DFT results

Hf₄C₂BiP (No. 187) / r2SCAN / zz component of the C electric-field-gradient tensor in its principal axis system 0.21 ×10²¹ V/m² / EFG asymmetry (C) 0.00 / zz component of the Bi electric-field-gradient tensor in its principal axis system -50.4 ×10²¹ V/m² / EFG asymmetry (Bi) 0.00 / Bi quadrupolar coupling constant CQ (absolute value) 514 MHz / highest zero-field quadrupole resonance frequency of the Bi nuclei 85.7 MHz